Calculated properties

formula & symmetry & method & result \\
\hline
La$_{28}$CoPd$_{11}$ & Cm & r2SCAN & unit cell volume 2445 Å³; number of atoms in the cell 80; volume per atom 30.56 Å³ \\
Y$_{2}$RuIrGa$_{2}$ & Pmn2$_{1}$ & PBE & unit cell volume 230.6 Å³; number of formula units Z 2 \\
spinel In$_{2}$CdSe$_{4}$ & Fd-3m & PBEsol & unit cell volume 1475 Å³; number of atoms in the cell 56 \\
CoZrF$_{6}$ & Pmmm & r2SCAN+U & conventional cell volume (Z = 1) 133.9 Å³ \\
ThOSe & P4/nmm & MS2 & unit cell volume (6 atoms) 112.9 Å³ \\
Ti3Te2 & I4/mmm & r2SCAN+D3(BJ) & volume of the unit cell 215.6 Å³; number of atoms in the cell 10 \\
Au10ZnAg & C2/m & HSE03 & volume of the conventional unit cell (Z = 2) 416.6 Å³ \\
MnFePtNi & P3m1 & MACE-MPA-0 (machine-learned potential) & volume of the unit cell 50.50 Å³; number of atoms in the cell 4 \\
Ta$_{3}$Sb$_{5}$O$_{16}$ & P-1 & r2SCAN & unit cell volume 324.2 Å³; number of atoms in the cell 24; volume per atom 13.51 Å³ \\
In$_{2}$BN$_{3}$ & P6$_{3}$mc & SevenNet-l3i5 (machine-learned potential) & cell volume (Z = 2) 152.3 Å³; volume per atom 12.69 Å³ \\
fluorite CaF$_{2}$ & - & rVV10 & conventional cell volume 163.7 Å³; number of atoms in the cell 12 \\
Ta$_{4}$RhGa & I422 & r2SCAN & unit cell volume (12 atoms) 202.8 Å³ \\
Hg$_{2}$Sb$_{4}$O$_{5}$Br$_{4}$ & C2/c & r2SCAN & unit cell volume (60 atoms) 1564 Å³ \\
NaAgPuS$_{3}$ & P2$_{1}$/m & r2SCAN & cell volume (12 atoms) 284.5 Å³ \\
HfZrS4 & P4/nbm & PET-MAD-S 1.6 (machine-learned potential) & volume of the conventional unit cell 248.8 Å³; number of atoms in the cell 12; volume per atom 20.73 Å³ \\
WSn$_{2}$ & P6$_{2}$22 & CHGNet 0.3.0 (machine-learned potential) & unit cell volume (9 atoms) 183.3 Å³ \\
Li$_{2}$VCoP$_{2}$ & P-4m2 & PBE & unit cell volume 84.61 Å³; number of atoms in the cell 6; volume per atom 14.10 Å³ \\
Sc$_{4}$AuAg$_{2}$Cd & R-3m & HSE12s & conventional cell volume (hexagonal axes) 494.0 Å³; number of atoms in the cell 24 \\
LiScGeSe$_{3}$ & P2$_{1}$/m & r2SCAN+rVV10 & conventional cell volume (12 atoms) 265.0 Å³ \\
bcc V & - & r2SCAN & unit-cell volume 26.58 Å³; number of atoms in the cell 2 \\
β-cristobalite SiO$_{2}$ & Fd-3m & PBEsol & cell volume (24 atoms) 411.0 Å³; volume per atom 17.12 Å³ \\
Ta2Ni2Al & P4/mbm & MACE-MPA-0 (machine-learned potential) & volume of the unit cell 146.1 Å³; number of formula units Z 2; volume per atom 14.61 Å³ \\
MgY$_{2}$In & Fm-3m & LDA & conventional cell volume (Z = 4) 394.2 Å³ \\
AcNpO$_{4}$ & C2/c & r2SCAN+U & volume of the conventional unit cell (Z = 4) 377.5 Å³; volume per atom 15.73 Å³ \\
PbCN2 & Pnma & r2SCAN+rVV10 & unit cell volume (16 atoms) 248.3 Å³ \\
LiCu$_{2}$PS$_{4}$ & Pmn2$_{1}$ & r2SCAN & unit cell volume (16 atoms) 286.4 Å³ \\
LiGaSe2 & Pna21 & LDA & volume of the conventional unit cell 359.5 Å³; number of atoms in the cell 16 \\
LaPd$_{2}$As$_{2}$ & I4/mmm & r2SCAN & volume of the unit cell 195.8 Å³; number of atoms in the cell 10 \\
Sr$_{2}$CdS$_{3}$ & Immm & r2SCAN0 & unit cell volume 298.8 Å³; number of formula units Z 2 \\
Ni2Au & Fd-3m & PBEsol & unit cell volume 298.7 Å³; number of formula units Z 8 \\
HfSbPS6 & P21 & r2SCAN+rVV10 & cell volume V (Z = 6) 1427 Å³ \\
Mn(OH)$_{3}$ & P1 & r2SCAN+U+rVV10 & volume of the conventional unit cell (14 atoms) 114.1 Å³ \\